First-principles data

r2SCAN meta-GGA gives orthorhombic LaSi3 (Cmcm, orthorhombic) a ΔE_hull of 221 meV per atom, an E_coh of 4.79 eV/atom, a DOS(EF) of 0.36 per eV per atom, a bare Sommerfeld coefficient of 3.44 mJ/(mol K²) and a calculated density of 4.31 g cm⁻³.
r2SCAN+rVV10 predicts that amorphous Sn51In41W8 oxide (remark: a learned potential made the glass) has a vibrational contribution to the entropy at room temperature of 2.50 k_B per atom and a zero-point energy of 66.6 meV per atom.
r2SCAN meta-GGA predicts that orthorhombic YRhBi (Pnma, orthorhombic) has a ΔE_hull of 39 meV per atom, an E_coh of 4.76 eV/atom, a DOS(EF) of 0.49 per eV per atom, a bare Sommerfeld coefficient of 3.45 mJ/(mol K²), a calculated density of 9.89 g cm⁻³ and a spin-orbit-corrected formation energy per atom of -0.773 eV/atom.
r2SCAN meta-GGA gives orthorhombic MgNi5As2 (Immm, orthorhombic) a ΔE_hull of 41 meV per atom, an E_coh of 4.09 eV/atom, a DOS(EF) of 0.59 per eV per atom, a bare Sommerfeld coefficient of 11.12 mJ/(mol K²) and a calculated density of 7.37 g cm⁻³.
r2SCAN, quasi-harmonic to first order, at constant pressure, with the electrons' part, if any predicts that Sr4PtO6 (R-3c) has a r2SCAN-calculated heat capacity Cp at room temperature of 234 J/(mol K).
r2SCAN meta-GGA predicts that Ge3O4 (Pbam) has a Cv(50 K) of 21.0 J/(mol K), a Cv(100 K) of 55.3 J/(mol K), a Cv(200 K) of 107.8 J/(mol K), a Cv(298 K) of 135.8 J/(mol K), a Cv(600 K) of 163.1 J/(mol K) and a Cv(1000 K) of 170.1 J/(mol K).
r2SCAN meta-GGA predicts that Ba3Zn2Ga4 (P-6m2) has a ΔE_hull of 23 meV per atom, an E_coh of 2.71 eV/atom, a DOS(EF) of 0.45 per eV per atom, a bare Sommerfeld coefficient of 9.45 mJ/(mol K²) and a calculated density of 5.28 g cm⁻³.
r2SCAN meta-GGA predicts that monoclinic YWN3 (C2/c, monoclinic) has a Cv(50 K) of 17.5 J/(mol K), a Cv(100 K) of 42.0 J/(mol K), a Cv(200 K) of 74.0 J/(mol K), a Cv(298 K) of 91.5 J/(mol K), a Cv(600 K) of 113.0 J/(mol K) and a Cv(1000 K) of 120.0 J/(mol K).
r2SCAN meta-GGA predicts that Sb-doped AuSn4 (Sb on 6/16 Sn sites) (remark: it fails the test of stability) has a relative volume change upon formation from the pure elements of 12.43 %, an enthalpy of formation of -0.0598 eV/atom and an energy relative to competing phases of 0.0510 eV/atom.
a learned potential, harmonic, on a structure that the potential relaxed and DFT didn't predicts that monoclinic BaAs2 (Pc, monoclinic) has a MLIP ratio of the top to the bottom of the first phonon gap (1 if gapless) of 1.24, a vibrational zero-point energy calculated with a machine learning force field of 22.4 meV per atom and a vibrational entropy at 298 K from a machine-learning potential of 127.8 J/(mol K).
r2SCAN+rVV10 gives GdCI (C2/m) a ΔE_hull of 0.0 meV per atom, an E_coh of 5.52 eV/atom, a DOS(EF) of 0.21 per eV per atom, a bare Sommerfeld coefficient of 1.50 mJ/(mol K²), a calculated density of 6.52 g cm⁻³ and a spin-orbit-corrected formation energy per atom of -1.028 eV/atom.
PBEsol+DMFT predicts that orthorhombic Ta6NiPt3 (Amm2, orthorhombic) has a Sommerfeld coefficient of 16.67 mJ/(mol K²).
r2SCAN meta-GGA gives tetragonal TmCr4Al8 (I4/mmm, tetragonal) a ΔE_hull of 2 meV per atom, a DOS(EF) of 0.29 per eV per atom, a bare Sommerfeld coefficient of 8.8 mJ/(mol K²), a calculated density of 4.72 g cm⁻³ and a total magnetization excluding 4f moments of 0.00 μB per formula unit.
r2SCAN meta-GGA predicts that orthorhombic CuZnIrO4 (Imma, orthorhombic) has a ΔE_hull of 86 meV per atom, an E_coh of 4.42 eV/atom, a DOS(EF) of 0.20 per eV per atom, a bare Sommerfeld coefficient of 3.29 mJ/(mol K²), a calculated density of 8.24 g cm⁻³ and a spin-orbit-corrected formation energy per atom of -1.028 eV/atom.
r2SCAN meta-GGA gives tetragonal Ti5MnFe4 (P4/mmm, tetragonal) a ΔE_hull of 7 meV per atom, an E_coh of 4.74 eV/atom, a DOS(EF) of 0.32 per eV per atom, a bare Sommerfeld coefficient of 7.6 mJ/(mol K²) and a calculated density of 6.73 g cm⁻³.
r2SCAN meta-GGA gives monoclinic Pd2Pt2Sn (C2/m, monoclinic) a ΔE_hull of 47 meV per atom, an E_coh of 4.90 eV/atom, a DOS(EF) of 0.54 per eV per atom, a bare Sommerfeld coefficient of 6.35 mJ/(mol K²), a calculated density of 15.03 g cm⁻³ and a spin-orbit-corrected formation energy per atom of -0.317 eV/atom.